Calculated properties

| Formula | Space group | Case | Functional | Remark | Result |
|---|---|---|---|---|---|
| Cu2HgGeSTe2Se | Cm | - | HSE06 | doubtful | computed VBM–CBM gap 0.51 eV |
| orthorhombic lanthanum yttrium sulfide | Pnma, orthorhombic | T = 300 K | r²SCAN+rVV10 | - | third-order force as a percentage of the second-order force for classical thermal displacements 18; 4ph percentage of the scattering rate of heat-carrying modes 20; Wigner coherence term as a percentage of total κL 19 |
| orthorhombic In4GaSn5 | Cmmm, orthorhombic | - | r2SCAN | - | ΔHf 0.14 eV per atom |
| orthorhombic CsCoScTe3 | Cmcm, orthorhombic | - | r²SCAN+rVV10 shifted to the HSE06 gap | - | refractive index along the a axis at 589 nm 2.98; refractive index nb at 589 nm 2.70; refractive index nc at 589 nm 4.13 |
| rhombohedral K3Mn2O8 | R-3m, rhombohedral | neutral vacancy on the O sublattice (2-fold site), simulation box of 26 atoms | r2SCAN | - | density of electronic states g(E) within roughly 0.4 eV on either side of the Fermi level 0.394 states/eV per atom; spin polarization around the Fermi energy 97.95 %; M_tot per cell 4 Bohr magnetons |
| triclinic Cs3RbPd2Te2Se2 | P1, triclinic | - | r2SCAN | - | n∞ (orientational average) 2.500 |
| trigonal Ti3TaGa2N2 | P3m1, trigonal | W-for-Ti substitution (site 2 of 3), substituted fraction x = 1/12 | r2SCAN | - | substitution energy 2.40 eV |
| ZnTe(001)–WN interface | - | - | r²SCAN with HSE06 band edges | this method failed its lab check | Schottky barrier Φn 1.28 eV; Schottky barrier Φp 0.67 eV |
| monoclinic KTlIn2Cl4 | P2/m, monoclinic | - | r²SCAN+rVV10 | - | cell volume per atom 31.5 Å³ per atom |
| zincblende boron arsenide | F-43m, cubic | Be–vacancy pair moving on the B sublattice, q=-4 | HSE06 | The guest and the vacancy have formal charges of one sign, so they may repel, and be kept together only by the definition; In r2SCAN a form with the empty site further from the guest, or the host further rearranged, lies up to 0.3 eV below the lowest compact form; The r2SCAN search in 216 sites also met a path whose top is at only about 3.1 eV | migration energy (Em) for three-dimensional transport 3.68 eV; highest saddle-point energy for solute jumps 1.91 eV |
| K3NaTe2 | Ibam | - | r²SCAN+rVV10 | - | E(VB) − E(VB−1) 0.00 eV |
| rhombohedral BaPtH6 | R-3m, rhombohedral | - | r2SCAN | - | principal EFG component Vzz at the Ba site 3.69 ×10²¹ V/m²; EFG asymmetry (Ba) 0.00; size of the Ba NMR quadrupolar coupling CQ 21.1 MHz; max. NQR freq. (Ba) 10.5 MHz; principal EFG component Vzz at the H site 1.30 ×10²¹ V/m²; EFG asymmetry (H) 0.14 |
| orthorhombic RhAsSe | Pca21, orthorhombic | - | r2SCAN | - | B/G ratio 1.55; longitudinal elastic wave velocity (vl) 5.73 km s⁻¹; S-wave velocity VS 3.37 km s⁻¹; average elastic wave velocity vm 3.74 km s⁻¹; ΘD 427 K; minimum phonon thermal conductivity 1.0 W/(m K) |
| monoclinic ZrMo3C2N2 | C2/m, monoclinic | - | PBEsol | - | density of electronic states g(E) within roughly 0.2 eV on either side of the Fermi level 0.315 states/eV per atom; Hill shear modulus 193.1 GPa; Young's modulus E in the Hill approximation 482.3 GPa; Poisson's ratio (Voigt–Reuss–Hill average) 0.249; longitudinal wave speed cL in a polycrystal 8.277 km s⁻¹; isotropic aggregate VS 4.787 km s⁻¹ |
| K3Ag3As2 | R-3m | Sr on Ag's site, in the growth that favours it most | r²SCAN+rVV10 with HSE06 band edges | - | E_f(q = +1, EF = E_VBM) 1.46 eV; E_f(q = 0, EF = E_VBM) 2.89 eV; E_f(q = -1, EF = E_VBM) 5.12 eV |
| triclinic InSe3 | P1, triclinic | I-for-Se substitution, site at 0.56 0.9 0.86, multiplicity 1, Wyckoff letter a | r²SCAN+rVV10 with HSE06 band edges | - | zero-phonon line for hole capture in charge state -1 0.72 eV; lattice relaxation energy for hole capture by the -1 charge state 0.40 eV; mean phonon energy of the q → q + 1 hole-capture transition with q = -1 9 meV; Huang–Rhys factor (lower bound) for hole capture in the -1 charge state 44.8; classical NMP hole-capture barrier (initial charge state -1) 0.07 eV |
| chalcopyrite NaPN2 | - | T = 300 K | r2SCAN | - | median mean free path of heat carriers 59 nm; thermal-conductivity-weighted median phonon group velocity 5.0 km s⁻¹; median τ of heat-carrying phonons 11 ps |
| monoclinic Rb2TiHF7 | P21/m, monoclinic | - | r²SCAN shifted to the HSE06 gap | - | energy at which direct absorption first reaches 1 per micrometre 7.28 eV; computed absorption onset relative to the band gap 0.05 eV; energy at which direct absorption first reaches 10 per micrometre 7.36 eV; coefficient of direct absorption for 589 nm light 0.00 per μm; ideal solar cell efficiency η (thickness L = 0.5 μm, direct absorption) 0.0 % |
| triclinic C17H12Cl2N2O2Pb | P-1, triclinic | - | r²SCAN+rVV10 shifted to the HSE06 gap | - | energy at which direct absorption first reaches 1 per micrometre 3.96 eV; computed absorption onset relative to the band gap 0.43 eV; energy at which direct absorption first reaches 10 per micrometre 4.18 eV; coefficient of direct absorption for 589 nm light 0.00 per μm; ideal solar cell efficiency η (thickness L = 0.5 μm, direct absorption) 0.4 % |
| rhombohedral Ag6NiF12 | R-3, rhombohedral | - | r²SCAN+U | - | average volume of silver atoms by Bader partitioning 16.9 Å3; average volume of nickel atoms by Bader partitioning 8.4 Å3; average volume of fluorine atoms by Bader partitioning 13.2 Å3 |
| orthorhombic HfTiMoC2N | Imm2, orthorhombic | - | HSE06 | - | density of electronic states g(E) within roughly 0.4 eV on either side of the Fermi level 0.268 states/eV per atom; E_mix (ref. Hf2MoC2N and Ti2MoC2N, both Imm2) 6.050 meV/atom |
| tetragonal Ca3Pt4Zn | I4/mmm, tetragonal | - | PBEsol | - | cell volume per atom 18.1 Å³ per atom |
| Sc3Ru2Ga | P4/mmm | +2% biaxial strain in the (001) plane | r2SCAN | - | out-of-plane strain normal to (001) -1.941 % |
| cubic Pt7Al | Fm-3m, cubic | at 6 GPa | r2SCAN | doubtful | density of electronic states g(E) within roughly 0.2 eV on either side of the Fermi level 0.992 states/eV per atom |